Sc2AlGeC [P4/mmm]; r2SCAN meta-GGA; ΔE_hull: 114 meV per atom; crystal binding energy relative to isolated atoms: 5.26 eV per atom; N(E_F): 0.46 per eV per atom; unrenormalized Sommerfeld coefficient γ_0: 5.45 mJ/(mol K²); density: 4.20 g/cm³
Cu2Br3F [C2/m]; r2SCAN+rVV10; ΔE_hull: 80 meV per atom; crystal binding energy relative to isolated atoms: 2.97 eV per atom; N(E_F): 0.27 per eV per atom; unrenormalized Sommerfeld coefficient γ_0: 3.84 mJ/(mol K²); density: 4.86 g/cm³
rhombohedral BaMgAgAl [R3m, no. 160]; r2SCAN meta-GGA; ΔE_hull: 71 meV per atom; crystal binding energy relative to isolated atoms: 2.73 eV per atom; N(E_F): 0.59 per eV per atom; unrenormalized Sommerfeld coefficient γ_0: 5.52 mJ/(mol K²); density: 4.16 g/cm³
trigonal HfMn3 [P3m1, no. 156]; r2SCAN meta-GGA; ΔE_hull: 36 meV per atom; crystal binding energy relative to isolated atoms: 4.12 eV per atom; N(E_F): 0.57 per eV per atom; unrenormalized Sommerfeld coefficient γ_0: 5.36 mJ/(mol K²); density: 9.16 g/cm³; heat of formation with spin-orbit effects included: -0.111 eV per atom
monoclinic Ba2Pd6PtGe [C2/m, no. 12]; r2SCAN meta-GGA; ΔE_hull: 48 meV per atom; crystal binding energy relative to isolated atoms: 4.38 eV per atom; N(E_F): 0.29 per eV per atom; unrenormalized Sommerfeld coefficient γ_0: 6.8 mJ/(mol K²); density: 9.01 g/cm³; heat of formation with spin-orbit effects included: -0.547 eV per atom
orthorhombic Ag2AsSe2S [Cmc2_1, no. 36]; r2SCAN+rVV10; ΔE_hull: 94 meV per atom; crystal binding energy relative to isolated atoms: 3.03 eV per atom; N(E_F): 0.27 per eV per atom; unrenormalized Sommerfeld coefficient γ_0: 3.90 mJ/(mol K²); density: 5.47 g/cm³
cubic ScNbRu2 [Fm-3m, no. 225]; r2SCAN meta-GGA; ΔE_hull: 0.0 meV per atom; crystal binding energy relative to isolated atoms: 6.36 eV per atom; N(E_F): 0.13 per eV per atom; unrenormalized Sommerfeld coefficient γ_0: 1.20 mJ/(mol K²); density: 8.87 g/cm³
rhombohedral Sc3HfRh4 [R-3m, no. 166]; r2SCAN meta-GGA; ΔE_hull: 3 meV per atom; crystal binding energy relative to isolated atoms: 6.07 eV per atom; N(E_F): 0.59 per eV per atom; unrenormalized Sommerfeld coefficient γ_0: 11.20 mJ/(mol K²); density: 8.97 g/cm³; heat of formation with spin-orbit effects included: -1.039 eV per atom
NbBi [Pmma]; r2SCAN+rVV10; ΔE_hull: 90 meV per atom; crystal binding energy relative to isolated atoms: 4.63 eV per atom; N(E_F): 0.60 per eV per atom; unrenormalized Sommerfeld coefficient γ_0: 2.82 mJ/(mol K²); density: 9.94 g/cm³; heat of formation with spin-orbit effects included: 0.056 eV per atom
tetragonal Fe4Co [I4/mmm, no. 139]; r2SCAN meta-GGA; ΔE_hull: 0.0 meV per atom; crystal binding energy relative to isolated atoms: 4.79 eV per atom; N(E_F): 0.41 per eV per atom; unrenormalized Sommerfeld coefficient γ_0: 4.85 mJ/(mol K²); density: 8.12 g/cm³
UIr [Cmcm]; r2SCAN meta-GGA; ΔE_hull: 0.0 meV per atom; crystal binding energy relative to isolated atoms: 6.97 eV per atom; N(E_F): 1.46 per eV per atom; unrenormalized Sommerfeld coefficient γ_0: 6.90 mJ/(mol K²); density: 16.85 g/cm³; heat of formation with spin-orbit effects included: -0.724 eV per atom; vs measured: UIr (P21): Sommerfeld coefficient 48.4 mJ/(mol K²)
trigonal CaPt2ZnSi2 [P-3m1, no. 164]; r2SCAN meta-GGA; ΔE_hull: 82 meV per atom; crystal binding energy relative to isolated atoms: 4.82 eV per atom; N(E_F): 0.28 per eV per atom; unrenormalized Sommerfeld coefficient γ_0: 3.90 mJ/(mol K²); density: 8.71 g/cm³; heat of formation with spin-orbit effects included: -0.761 eV per atom
monoclinic RbNa2CeBr8 [P2/m, no. 10]; r2SCAN+rVV10; ΔE_hull: 76 meV per atom; crystal binding energy relative to isolated atoms: 3.22 eV per atom; N(E_F): 0.05 per eV per atom; unrenormalized Sommerfeld coefficient γ_0: 1.4 mJ/(mol K²); density: 3.65 g/cm³
orthorhombic YMg3Cu [Cmmm, no. 65]; r2SCAN meta-GGA; ΔE_hull: 22 meV per atom; crystal binding energy relative to isolated atoms: 2.75 eV per atom; N(E_F): 0.52 per eV per atom; unrenormalized Sommerfeld coefficient γ_0: 6.15 mJ/(mol K²); density: 3.43 g/cm³
tetragonal NdB2C2 [P4/mbm, no. 127]; r2SCAN meta-GGA; ΔE_hull: 0.0 meV per atom; N(E_F): 0.19 per eV per atom; unrenormalized Sommerfeld coefficient γ_0: 2.25 mJ/(mol K²); density: 5.68 g/cm³
orthorhombic Pu2ClF6 [Immm, no. 71]; r2SCAN+U; ΔE_hull: 25 meV per atom; N(E_F): 0.67 per eV per atom; unrenormalized Sommerfeld coefficient γ_0: 14.13 mJ/(mol K²); density: 7.68 g/cm³; total DOS at the Fermi energy calculated with SOC: 0.71 per eV per atom
Ti6NiRh5 [Immm]; r2SCAN meta-GGA; ΔE_hull: 39 meV per atom; crystal binding energy relative to isolated atoms: 5.71 eV per atom; N(E_F): 1.07 per eV per atom; unrenormalized Sommerfeld coefficient γ_0: 30.4 mJ/(mol K²); density: 8.21 g/cm³
monoclinic CoPd2Te6 [C2/m, no. 12]; r2SCAN+rVV10; ΔE_hull: 11 meV per atom; crystal binding energy relative to isolated atoms: 3.50 eV per atom; N(E_F): 0.33 per eV per atom; unrenormalized Sommerfeld coefficient γ_0: 7.11 mJ/(mol K²); density: 8.02 g/cm³; heat of formation with spin-orbit effects included: -0.286 eV per atom
orthorhombic YNi5Si3 [Pnma, no. 62]; r2SCAN meta-GGA; ΔE_hull: 0.0 meV per atom; crystal binding energy relative to isolated atoms: 5.31 eV per atom; N(E_F): 0.44 per eV per atom; unrenormalized Sommerfeld coefficient γ_0: 9.36 mJ/(mol K²); density: 6.73 g/cm³
InTi5Te8 [C2/m]; r2SCAN+rVV10; ΔE_hull: 23 meV per atom; crystal binding energy relative to isolated atoms: 4.16 eV per atom; N(E_F): 0.37 per eV per atom; unrenormalized Sommerfeld coefficient γ_0: 12.3 mJ/(mol K²); density: 6.23 g/cm³; heat of formation with spin-orbit effects included: -0.780 eV per atom
tetragonal La2AgAl4Si3 [P-4m2, no. 115]; r2SCAN meta-GGA; ΔE_hull: 113 meV per atom; crystal binding energy relative to isolated atoms: 4.27 eV per atom; N(E_F): 0.37 per eV per atom; unrenormalized Sommerfeld coefficient γ_0: 8.8 mJ/(mol K²); density: 4.83 g/cm³
IrPtSn2 [P-3m1]; r2SCAN meta-GGA; ΔE_hull: 0.0 meV per atom; crystal binding energy relative to isolated atoms: 5.28 eV per atom; N(E_F): 0.37 per eV per atom; unrenormalized Sommerfeld coefficient γ_0: 3.48 mJ/(mol K²); density: 13.07 g/cm³; heat of formation with spin-orbit effects included: -0.415 eV per atom
monoclinic Li2CoCr2O6 [C2/m, no. 12]; r2SCAN+U; ΔE_hull: 75 meV per atom; N(E_F): 0.22 per eV per atom; unrenormalized Sommerfeld coefficient γ_0: 5.7 mJ/(mol K²); density: 4.45 g/cm³
orthorhombic V13Cr3 [Amm2, no. 38]; r2SCAN meta-GGA; ΔE_hull: 14 meV per atom; crystal binding energy relative to isolated atoms: 4.44 eV per atom; N(E_F): 1.13 per eV per atom; unrenormalized Sommerfeld coefficient γ_0: 42.6 mJ/(mol K²); density: 6.48 g/cm³